Simulation summary

[r²SCAN+U] melilite-type Sr2MnGe2O7: occupation n_2p per O atom = 5.1, occupied O 2p band centre relative to the VBM = -3.23 eV
[r²SCAN+rVV10] C2/m NbSb2(10-1) grown on P-3m1 HfSe2(0001) (remark: this method failed a lab check: work of separation): work of separation (WoS) = 0.28 J/m2
[r²SCAN+U] Na2Ni(CO3)(PO4) (space group P1): N_3d(E_F) of Ni in states/(eV·Ni atom) = 0.38, N_2p(E_F) of C in states/(eV·C atom) = 0.001, N_3p(E_F) of P in states/(eV·P atom) = 0.007, N_2p(E_F) of O in states/(eV·O atom) = 0.19
[r²SCAN+rVV10] HfTaS3Se, Nb substituting for Ta in a sheet, 1 in 6: calculated largest E_g near the Fermi energy = 0.317 eV, calculated E_gap (HOMO-LUMO) = 0.034 eV
[r²SCAN+rVV10] Pm-3m ScAl3(100) grown on P-3m1 SrMg2Sb2(0001): shortest nearest-neighbour distance across the interface = 2.72 angstrom, interface dipole barrier = 0.40 eV
[PBE0] theta-alumina, complex of N at the O position and an Al-site vacancy (remark: N_O–v_Al can rearrange into a lower defect): pair binding energy (positive = bound) for (N_O–V_Al)^{+} from N_O^{+} + V_Al^{0} = 4.46 eV, pair binding energy (positive = bound) for (N_O–V_Al)^{0} from N_O^{+} + V_Al^{-} = 3.18 eV, pair binding energy (positive = bound) for (N_O–V_Al)^{2-} from N_O^{0} + V_Al^{2-} = 1.04 eV
[r2SCAN meta-GGA] rock-salt hafnium nitride (space group Fm-3m), dilute limit of Sn doping (remark: it replaces Hf; with a chemical potential of -1.16 eV for the replaced atom): enthalpy of solution from the pure element = 5.28 eV
[G0W0 from r²SCAN] BaCaAg4 (space group P6/mmm): G0W0 quasiparticle lifetime of electrons 2 eV above the Fermi level = 4.6 fs, λ_IMFP of electrons at an energy of 2 eV (G0W0) = 1.9 nm, λ_IMFP of electrons at an energy of 5 eV (G0W0) = 0.6 nm, inelastic lifetime τ of 2 eV holes in the G0W0 approximation = 4.6 fs, G0W0 hole inelastic mean free path at 2 eV = 2.3 nm
[r²SCAN + SOC] famatinite Cu3SbS4 (space group I-42m), holes (remark: The undoped crystal's own electrons and holes change the coefficient by 10 μV/K or more up to 10²¹ per cm³ at 300 K, up to 10²¹ at 600 K and up to 10²¹ at 900 K, and the second set's often at heavier doping and lower temperature too. Those values hang on the overlap, and on giving electrons and holes the same relaxation time. r2SCAN can close a real gap. HSE06 gives these bands a gap of 0.43 eV): thermopower S with 1e+18 carriers/cm³ at 900 K = 48 uV/K, thermopower S with 1e+19 carriers/cm³ at 900 K = 49 uV/K, thermopower S with 1e+20 carriers/cm³ at 900 K = 57 uV/K, thermopower S with 1e+21 carriers/cm³ at 900 K = 96 uV/K
[r²SCAN+rVV10] C4H12Cl9NW3 (space group P-3m1): formation energy = -0.57 eV per atom
[HSE06 + SOC] Ba2InO3Cl (space group P4/nmm), free carriers (electrons): thermopower S with 1e+18 carriers/cm³ at 900 K = -527 uV/K, thermopower S with 1e+19 carriers/cm³ at 900 K = -332 uV/K, thermopower S with 1e+20 carriers/cm³ at 900 K = -158 uV/K
[an optimally tuned hybrid (PBE-based)] SnGe3O8 (space group P-421m): tuned fraction of short-range exact exchange = 26.4 %, ⟨r²⟩ − ⟨r⟩² of the Wannier function used for tuning = 0.79 Å²
[r²SCAN+rVV10 shifted to the HSE06 gap] Rb2Na2ZrTe4 (space group C222): calculated offset of the absorption onset above the band gap = 0.20 eV, photon energy at which the direct absorption coefficient reaches 10 μm⁻¹ = 3.08 eV, absorption coefficient at 589 nm from direct transitions = 0.00 per μm, ideal solar cell efficiency η (thickness L = 0.5 μm, direct absorption) = 11.5 %
[r²SCAN+rVV10 with HSE06 band edges] K2AgSbS4 (space group Pnn2), Ag on the K site, at (0, 0, 0) on Wyckoff site 2a, growth optimized to form this defect (remark: further charges may be stable): defect formation energy E^f for a mid-gap Fermi level = 0.62 eV
[r2SCAN meta-GGA] Mn3Ni2 (space group P4/mmm): elastic stiffness constant C11 = 209 GPa, elastic stiffness constant C12 = 85.9 GPa, elastic stiffness constant C13 = 95.7 GPa, elastic stiffness constant C33 = 175 GPa, elastic stiffness constant C44 = 116 GPa, elastic stiffness constant C66 = 103 GPa
[HSE06 hybrid DFT] Hf2FePtSb2 (1 1 0) surface (space group I-42d), thickness t = 4.4 Å (remark: doubtful: it includes the strain energy of another functional's geometry): specific surface energy = 1.70 J/m2